Simulation summary

At the DFT (r2SCAN) level, AuRh$_2$Te$_4$ in C2/m, No. 12 shows a DOS(E$_F$) of 0.36 per eV per atom.